DFT results

Task: estimate the r2SCAN+rVV10 result for C6H20Cl4N4 (C2/m, No. 12).
Answer: average electron effective mass 4.60 m_0

Q: What does PBEsol+SOC give for L10 PtV?
A: The density of states within about 0.4 eV of the Fermi energy is 0.831 states/eV per atom.

Q: What does r2SCAN+rVV10 give for Rh(111) on MoSi2(101) (molybdenum disilicide structure)?
A: The film–substrate separation is 1.75 Å.

Task: estimate the MACE-MPA-0 (machine-learned potential) result for Tl6YLu (P4/mmm, No. 123).
Answer: atomic volume 27 Å^3/atom